* simple cubic Bi: r2SCAN+rVV10 cell volume (1 atom) 33.81 Å³
* Cu2CdHfSe4 (Ama2): SevenNet-0 (machine-learned potential) cell volume (Z = 4) 798.6 Å³
* Sr4CoFeN4 (P21/m): DFT-r2SCAN cell volume (Z = 6) 1141 Å³, volume per atom 19.02 Å³
* W2V2Se7Te (P3m1): PBE+D3(BJ) cell volume 240.5 Å³, number of atoms in the cell 12
* Dy2MgCo2 (Immm): DFT-r2SCAN cell volume (10 atoms) 197.6 Å³
* HfZr₂TiO₈ (Amm2): DFT-PBE cell volume 269.1 Å³, number of formula units Z 2
* TlIn₃Br₄ (Pmmn): optB86b-vdW cell volume (Z = 2) 515.5 Å³, volume per atom 32.22 Å³
* YB6 (Pm-3m): DFT-PBEsol cell volume (Z = 1) 67.70 Å³